Calculated properties

When monoclinic F$_8$Sb$_2$V (space group C2/c, monoclinic) is calculated with r2SCAN+U, the depth of the opposite-spin VBM below the overall VBM is 3.24 eV and the opposite-spin conduction band edge above the CBM is 0.07 eV.
When Rb2LiUCl6 (space group Fm-3m) is calculated with r2SCAN+U, the depth of the opposite-spin VBM below the overall VBM is 3.25 eV and the opposite-spin conduction band edge above the CBM is 0.05 eV.
We ran r2SCAN+rVV10 on monoclinic C$_{14}$H$_9$CuNO$_5$ (space group P2$_1$, monoclinic) and found that its depth of the opposite-spin VBM below the overall VBM is 0.33 eV and its opposite-spin conduction band edge above the CBM is 0.46 eV.
When monoclinic Ce$_3$LaO$_{12}$Ti$_4$ (space group Pm, monoclinic) is calculated with r2SCAN+U, the depth of the opposite-spin VBM below the overall VBM is 3.37 eV and the opposite-spin conduction band edge above the CBM is 0.42 eV.
When triclinic C$_{14}$H$_{20}$CoN$_8$O$_8$ (space group P-1, triclinic) is calculated with r2SCAN+rVV10, the depth of the opposite-spin VBM below the overall VBM is 0.25 eV and the opposite-spin conduction band edge above the CBM is 0.01 eV.
We ran r2SCAN+U on monoclinic Br$_8$InNpTl$_2$ (space group P2/m, monoclinic) and found that its depth of the opposite-spin VBM below the overall VBM is 0.67 eV and its opposite-spin conduction band edge above the CBM is 0.08 eV.
When monoclinic K$_2$O$_7$Pu$_2$ (space group P2$_1$/m, monoclinic) is calculated with r2SCAN+U, the depth of the opposite-spin VBM below the overall VBM is 0.74 eV and the opposite-spin conduction band edge above the CBM is 0.51 eV.
We ran r2SCAN+U on Cs4RbPu3O12 (space group I4/mmm) and found that its depth of the opposite-spin VBM below the overall VBM is 0.16 eV and its opposite-spin conduction band edge above the CBM is 0.08 eV.
We ran r2SCAN+U on triclinic Cr$_2$O$_{24}$P$_6$Ti$_3$V (space group P1, triclinic) and found that its depth of the opposite-spin VBM below the overall VBM is 0.11 eV and its opposite-spin conduction band edge above the CBM is 0.13 eV.
When Sr2ErMoO6 (space group P21/c) is calculated with r2SCAN+U, the depth of the opposite-spin VBM below the overall VBM is 1.85 eV and the opposite-spin conduction band edge above the CBM is 0.54 eV.
We ran r2SCAN+U+rVV10 on monoclinic CsI$_6$MgTi (space group C2, monoclinic) and found that its depth of the opposite-spin VBM below the overall VBM is 0.38 eV and its opposite-spin conduction band edge above the CBM is 0.70 eV.
When monoclinic Mn$_9$O$_{20}$Ti (space group C2/m, monoclinic) is calculated with r2SCAN+U, the depth of the opposite-spin VBM below the overall VBM is 0.19 eV and the opposite-spin conduction band edge above the CBM is 0.11 eV.
We ran r2SCAN+U on RbK2CeBr6 (space group P21/c) and found that its depth of the opposite-spin VBM below the overall VBM is 1.50 eV and its opposite-spin conduction band edge above the CBM is 0.86 eV.
We ran r2SCAN on orthorhombic Eu$_2$N$_8$Si$_5$ (space group Pmn2$_1$, orthorhombic) and found that its depth of the opposite-spin VBM below the overall VBM is 2.56 eV and its opposite-spin conduction band edge above the CBM is 0.73 eV.
We ran r2SCAN on orthorhombic AlB$_3$EuO$_7$ (space group Cmme, orthorhombic) and found that its depth of the opposite-spin VBM below the overall VBM is 5.32 eV and its opposite-spin conduction band edge above the CBM is 0.62 eV.
When rhombohedral Ce$_3$K$_3$PaS$_8$ (space group R-3m, rhombohedral) is calculated with r2SCAN+rVV10, the depth of the opposite-spin VBM below the overall VBM is 2.44 eV and the opposite-spin conduction band edge above the CBM is 0.22 eV.